Simulation summary

Zr12AuIn3 (space group #123) | r²SCAN | states at the Fermi level per eV per atom of its element (Zr 4d) 1.01 | states at the Fermi level per eV per atom of its element (Au 5d) 0.14 | states at the Fermi level per eV per atom of its element (In 5s) 0.015 | states at the Fermi level per eV per atom of its element (In 5p) 0.18
Pd6AuIn2 (space group #12) | r²SCAN (remark: elastically unstable) | elastic constant (C44) 18.2 GPa | elastic constant (C55) 31.4 GPa | elastic constant (C66) 36.6 GPa | elastic constant (C15) -24.3 GPa | elastic constant (C25) 43.8 GPa | elastic constant (C35) -9.2 GPa
Sc6MgPd5 (space group #71) | r²SCAN | electrons per atom (filled shells, Sc 3d) 1.8 | band centre from the Fermi level (filled shells, Sc 3d) -2.12 eV | electrons per atom (filled shells, Pd 4d) 9.3 | band centre from the Fermi level (filled shells, Pd 4d) -3.64 eV
LuCu2Si (space group #63) | r²SCAN | lattice constant a 3.931 Å | lattice constant b 9.788 Å | lattice constant c 6.430 Å | density 8.865 g/cm³ | mean distance to the nearest neighbour 2.534 Å | shortest distance from Lu to its first shell of neighbours 2.808 Å
SrPd2Al9 (space group #141) | r²SCAN | bulk modulus 92 GPa
ThPtIn (space group #189) | r²SCAN | energy of formation -1.08 eV/atom
Hf3IrCu2Al3 (space group #189) | r²SCAN (remark: metallic, and in good metals electrons carry most of the heat) | bulk over shear modulus 1.94 | longitudinal sound speed 4.97 km/s | transverse sound speed 2.74 km/s | mean sound speed 3.06 km/s | Debye temperature 358 K | minimum lattice thermal conductivity 0.90 W/(m K)
(0001) CaMn8S16 surface (space group #164), top layer 4 S, then 4 Mn | r²SCAN+rVV10 | cleavage energy 25.7 meV/Å² | tensile surface stress averaged over directions 0.4 N/m